r2SCAN+rVV10 gives amorphous Ge-Se-Sb (39 at.% Se and 17 at.% Sb, balance Ge) (remark: a learned potential made the glass; this method failed its lab check; its conductivities tend to be low) a κ at 300 K in the Allen-Feldman model of 0.196 W/m-K and a thermal diffusivity (300 K) of 0.136 mm²/s.